DFT results

Task: estimate the r2SCAN+rVV10 result for C32H28CaO14PbS4 [C2/m].
Answer: energy above hull 217 meV/atom, cohesive energy 5.04 eV/atom, density 2.03 g/cm³ and formation energy with spin-orbit coupling -0.418 eV/atom

Q: What does DFT (r2SCAN) give for Sr2Bi2O7 [Imma]?
A: The energy above hull is 0.0 meV/atom, the cohesive energy is 4.42 eV/atom, the density is 7.03 g/cm³ and the formation energy with spin-orbit coupling is -1.789 eV/atom.

Q: What does DFT (r2SCAN) give for CsCO2N6 [P21/c]?
A: The energy above hull is 679 meV/atom, the cohesive energy is 4.28 eV/atom and the density is 2.75 g/cm³.

Q: What does DFT (r2SCAN) give for NaAgCdF4 [Imma]?
A: The energy above hull is 53 meV/atom, the cohesive energy is 3.41 eV/atom and the density is 4.82 g/cm³.

Q: What does DFT (r2SCAN) give for K2GeSi3O9 [P63/m]?
A: The energy above hull is 0.0 meV/atom, the cohesive energy is 5.67 eV/atom and the density is 3.33 g/cm³.

Q: What does r2SCAN+rVV10 give for Rb2GdCl5 [Pnma]?
A: The energy above hull is 0.0 meV/atom, the cohesive energy is 4.13 eV/atom and the density is 3.69 g/cm³.

Task: estimate the DFT (r2SCAN) result for cesium magnesium phosphate [P21/c].
Answer: energy above hull 0.0 meV/atom, cohesive energy 5.18 eV/atom and density 3.50 g/cm³

Q: What does DFT (r2SCAN) give for CsKThF6 [P-31c]?
A: The energy above hull is 123 meV/atom, the cohesive energy is 5.17 eV/atom, the density is 3.79 g/cm³ and the formation energy with spin-orbit coupling is -3.758 eV/atom.

Q: What does DFT (r2SCAN) give for NbVO5 [P21/c]?
A: The energy above hull is 0.0 meV/atom, the cohesive energy is 6.33 eV/atom and the density is 3.26 g/cm³.

Task: estimate the r2SCAN+rVV10 result for C10H10Br8N2Sn [P-1].
Answer: energy above hull 182 meV/atom, cohesive energy 4.26 eV/atom, density 3.09 g/cm³ and formation energy with spin-orbit coupling -0.216 eV/atom

Q: What does r2SCAN+rVV10 give for C6H22B10Ge2 [P2/c]?
A: The energy above hull is 78 meV/atom, the cohesive energy is 4.33 eV/atom and the density is 1.60 g/cm³.

Task: estimate the DFT (r2SCAN) result for K2Zn2MnS4 [C2/m].
Answer: energy above hull 40 meV/atom, cohesive energy 3.34 eV/atom and density 3.26 g/cm³

Q: What does r2SCAN+rVV10 give for C18H12ClCu2N4O2 [Ama2]?
A: The energy above hull is 223 meV/atom, the cohesive energy is 5.28 eV/atom and the density is 2.03 g/cm³.

Task: estimate the DFT (r2SCAN) result for Rb3PO3S [R3c].
Answer: energy above hull 22 meV/atom, cohesive energy 4.22 eV/atom and density 3.30 g/cm³

Q: What does r2SCAN+rVV10 give for Cu4HfTe4 [I-42m]?
A: The energy above hull is 54 meV/atom, the cohesive energy is 4.02 eV/atom, the density is 7.19 g/cm³ and the formation energy with spin-orbit coupling is -0.325 eV/atom.

Task: estimate the r2SCAN+U result for Cs2InPu3O12 [C2/m].
Answer: energy above hull 68 meV/atom and density 6.58 g/cm³